Computed values

r²SCAN gives Ir2ZnSn2 (Immm, orthorhombic) a CIELAB lightness L* of 71, a CIE a* of 5, a b* coordinate in CIELAB colour space of 5 and a CIELAB chroma of 7.
LDA predicts that Mg2Pb5S7 (C2/m) has a theoretical energy separation between the highest filled and lowest empty states of 0.069 eV.
r²SCAN gives a CuAlGeS4(110) slab (I-4, tetragonal) a surface energy σ of 0.63 J m-2.
r²SCAN gives SrAuZnGa2 (I-4m2, tetragonal) a spectral position of the reflectivity minimum of 390 nm and a reflectance at the dip of 46 %.